Calculations on MnCu2Ni (P4/mmm, no. 123) with DFT-r2SCAN yield a cell volume V (4 atoms) of 47.69 Å³.

With r²SCAN+rVV10, we obtain for Hg2CdZnS4 (I-4, no. 82) a cell volume V of 379.2 Å³ and a number of formula units Z of 2.

Calculations on YScTaNbO8 (P2, no. 3) with MACE-MPA-0 (machine-learned potential) yield a cell volume V (12 atoms) of 151.6 Å³.

With AM05, we obtain for LaGa2 (Fd-3m, no. 227) a cell volume V of 502.2 Å³, a number of atoms in the cell of 24 and a volume per atom of 20.92 Å³.

With DFT-PBE, we obtain for SnO2 (tin dioxide) (P6222, no. 180) a cell volume V (9 atoms) of 209.0 Å³.

With vdW-DF3-opt2, we obtain for ZrSe3 (zirconium triselenide) (P21/m, no. 11) a cell volume V (Z = 2) of 188.9 Å³.

Calculations on Ta2Sn (I4/mmm, no. 139) with DFT-r2SCAN yield a cell volume V of 113.8 Å³ and a number of formula units Z of 2.

With PET-OMat-S+D3(BJ) (machine-learned potential), we obtain for La3Au3As2PH3 (R3, no. 146) a cell volume V (hexagonal axes) of 641.8 Å³ and a number of formula units Z of 3.

Calculations on Na3Ti6NbO16 (P21/m, no. 11) with r²SCAN+rVV10 yield a cell volume V (Z = 2) of 693.7 Å³ and a volume per atom of 13.34 Å³.

With DFT-r2SCAN, we obtain for Mg3Pd4Ga2 (P-3m1, no. 164) a cell volume V (9 atoms) of 138.7 Å³.

With B3LYP, we obtain for CdHgZn2Te4 (Cm, no. 8) a cell volume V of 540.0 Å³ and a number of formula units Z of 2.

Calculations on Hf2ZrPt3Ni3Zn3 (Imm2, no. 44) with PET-OMat-S (machine-learned potential) yield a cell volume V (24 atoms) of 371.3 Å³.